tetragonal AgMn2Ta3 in #123 / r²SCAN / D(E) averaged from about 0.2 eV below to about 0.2 eV above EF: 0.663 states/eV per atom / polycrystalline shear modulus in the Voigt-Reuss-Hill approximation: 82.92 GPa / E_Hill: 219.1 GPa / c11: 363.8 GPa / c12: 127.7 GPa / c13: 151.4 GPa
tetragonal Cu2HgLaSi in #107, lattice parameters set to LaZn2HgSi values / GGA-PBEsol / D(E) averaged from about 0.2 eV below to about 0.2 eV above EF: 0.555 states/eV per atom
tetragonal HfInScZn in #99 / LDA / D(E) averaged from about 0.2 eV below to about 0.2 eV above EF: 0.756 states/eV per atom / ⟨vF⟩: 2.445 10⁵ m/s
monoclinic C4Hf5N(100) surface in #12, d_slab = 4.7 Å / BEEF-vdW / D(E) averaged from about 0.2 eV below to about 0.2 eV above EF: 0.887 states/eV per atom